Cu<sub>4</sub>MnSe<sub>4</sub> in I-42m / r²SCAN (remark: without scattering by electrons or spins; metallic, and in good metals electrons carry most of the heat; the lattice part leaves out scattering by electrons, so may be too high) / r2SCAN phonon thermal conductivity in the a direction at 300 K from Boltzmann transport theory: 3.53 W/(m·K) / κ<sub>L</sub> along b at 300 K (r2SCAN, phonon BTE): 3.53 W/(m·K) / κ<sub>L</sub>,c(300 K) from DFT (r2SCAN) + phonon BTE: 3.29 W/(m·K) / isotopically pure average lattice thermal conductivity at 300 K (r2SCAN, BTE): 3.47 W/(m·K) / r2SCAN Boltzmann-transport lattice thermal conductivity κ<sub>l</sub> along the best-conducting direction at 300 K: 3.53 W/(m·K)
anticotunnite lithium oxide, +3% isotropic strain within the (100) plane / HSE06 / calculated minimum vertical band gap: 6.871 eV / hole conductivity effective mass (directional harmonic mean): 1.465 m0 / strain-induced change in total energy: 5.684 meV per atom / average in-plane normal stress (+ tensile, − compressive): 4.281 GPa
Sc<sub>4</sub>TeSe<sub>2</sub> in Cmcm / r²SCAN / DOS(E<sub>F</sub>) (with SOC): 0.52 per eV per atom
Ba6Sr12Ca in R-3 / r²SCAN / electric field gradient V<sub>zz</sub> at Ba: -1.84 ×10²¹ V/m² / (V<sub>xx</sub> − V<sub>yy</sub>)/V<sub>zz</sub> at the Ba site: 0.25 / absolute value of the nuclear quadrupole coupling constant of barium: 10.5 MHz / highest nuclear quadrupole resonance frequency of barium: 5.31 MHz / electric field gradient V<sub>zz</sub> at Ca: -0.66 ×10²¹ V/m² / (V<sub>xx</sub> − V<sub>yy</sub>)/V<sub>zz</sub> at the Ca site: 0.00
In<sub>0.267</sub>Ge<sub>0.733</sub>Te in Fm-3m, random mixed crystal / r2SCAN+rVV10 (remark: The cell didn't keep the structure that is given, since the atoms of one kind of site moved 0.13 Å together, so its values are those of a distorted form) / ΔH<sub>mix</sub>: 3.1 meV per atom / Ω (regular solution model): 0.032 eV per shared site / calculated density: 6.32 g/cc / excess volume relative to Vegard's law: 2.6 %
aluminum monosulfide in P6<sub>3</sub>/mmc / HSE06+D3(BJ) / calculated minimum vertical band gap: 3.209 eV / hole conductivity effective mass (directional harmonic mean): 0.606 m0
Tm<sub>2</sub>AlSi<sub>2</sub> in Immm / r²SCAN / calculated density: 7.20 g/cc / energy relative to the most stable decomposition products: -7 meV per atom / density of states at the Fermi level: 0.46 per eV per atom
PtCuZn<sub>2</sub> in I4/mmm / r²SCAN / stiffness matrix element C<sub>11</sub>: 197 GPa / stiffness matrix element C<sub>12</sub>: 140 GPa / stiffness matrix element C<sub>13</sub>: 153 GPa / stiffness matrix element C<sub>33</sub>: 198 GPa / stiffness matrix element C<sub>44</sub>: 72.0 GPa / stiffness matrix element C<sub>66</sub>: 73.9 GPa
Ti<sub>2</sub>NbBi in P4<sub>2</sub>/mmc / r²SCAN / width of the photon-energy range with indefinite permittivity: 0.00 eV / CIELAB chroma C*<sub>ab</sub>: 4 / lightness index L*: 79 / CIE a*: 1 / CIE 1976 colour parameter b*: 4 / smallest eigenvalue of the plasma frequency tensor: 2.94 eV
Hf<sub>2</sub>CrIr in Fm-3m / r²SCAN / imaginary dielectric function ε<sub>2</sub> (interband only) at 0.5 eV: 41 / imaginary dielectric function ε<sub>2</sub> (interband only) at 0.75 eV: 33 / imaginary dielectric function ε<sub>2</sub> (interband only) at 1 eV: 27 / imaginary dielectric function ε<sub>2</sub> (interband only) at 1.25 eV: 24 / imaginary dielectric function ε<sub>2</sub> (interband only) at 1.5 eV: 22 / imaginary dielectric function ε<sub>2</sub> (interband only) at 2 eV: 22
Mg<sub>2</sub>MnNbO<sub>6</sub> in P1 / r2SCAN+U / constant-volume specific heat (Cv, 298 K): 0.638 J g⁻¹ K⁻¹
α-quartz SiO2 in P3221, C on O's site next to interstitial K / HSE06 / (1+/0) level relative to the valence band maximum: 3.40 eV / (1+/0) level's depth below the conduction band minimum: 4.38 eV / (0/1-) level relative to the valence band maximum: 4.19 eV / (0/1-) level's depth below the conduction band minimum: 3.60 eV
TiSi2-type RuAl<sub>2</sub>, Al diffusing interstitially, path: the easiest / r2SCAN on a learned potential's paths (remark: The barrier in all three directions came out 0.06 eV below that of the easiest path, which can't be so. The two calculations differ in their size corrections or in the hops that they took to DFT, and both are that unsure) / E<sub>m</sub>: 0.48 eV
ScTiNi<sub>2</sub>Sn<sub>2</sub> in R3m / r²SCAN / ratio of the two largest principal plasma energies (smaller/larger): 1 / solar absorptance α<sub>s</sub> (flat surface): 53 % / visible light transmission (VLT) at 10 nm film thickness: 21 % / −ε<sub>1</sub>/ε<sub>2</sub> at 633 nm: 0.00 / reflectance R at λ = 633 nm: 51 % / ΔR between polarizations at 633 nm: 2 points
LiUAsO in P4/nmm / r²SCAN / magnetic moment per atom: 0.5 μB/atom
RaCa7W7MoO32 in C2 / r2SCANh / calculated band-gap energy: 5.2 eV
SrLaAgSi3 in Fmmm / r²SCAN / median phonon energy weighted by contribution to the resistivity at 77 K: 14 meV
ZnGa<sub>4</sub>P<sub>4</sub>S in R3m / PBEsol (remark: doubtful) / average electron effective mass: 0.33 m0
Cu<sub>8</sub>ZnIn<sub>2</sub> in Immm / r²SCAN / L* (CIELAB colour): 88 / CIELAB a*: 4 / b*: 15 / chroma (C*<sub>ab</sub>): 15
MgNiP<sub>4</sub>O<sub>12</sub> in C2/c / HSE06 / calculated min. direct gap: 6.10 eV
trigonal EuK3Sb2O6 in P-3m1 / r²SCAN / magnetic moment per atom: 0.5 μB/atom
melt-quenched amorphous Sn<sub>24.4</sub>Ge<sub>6.4</sub>In<sub>3</sub>O<sub>66.2</sub> / r2SCAN with HSE06's shift (remark: a learned potential made the glass) / real part of the refractive index at 633 nm: 2.033
Mg<sub>2</sub>Ti in P-3m1 / r²SCAN / stiffness matrix element C<sub>11</sub>: 104 GPa / stiffness matrix element C<sub>12</sub>: 65.9 GPa / stiffness matrix element C<sub>13</sub>: 12.3 GPa / stiffness matrix element C<sub>33</sub>: 130 GPa / stiffness matrix element C<sub>44</sub>: 33.0 GPa / stiffness matrix element C<sub>14</sub>: 7.1 GPa
MgIr in C2/m / r²SCAN / real part of the dielectric constant at a wavelength of 633 nm: 13 / imaginary relative permittivity (2nk) at 633 nm: 26